Calculated properties

hcp Ru (P63/mmc), +3% uniaxial strain along [11-20], other dimensions held
functional: DFT (r2SCAN)
softest optical mode frequency at q = 0 (negative if unstable): 188.1 1/cm

MgBaPF (P4/nmm), at 300 K
functional: DFT (r2SCAN)
cubic force at classical thermal amplitudes (% of harmonic): 19
percentage share of four-phonon interactions in the scattering of heat-conducting phonons: 7
coherence contribution to lattice thermal conductivity in percent: 2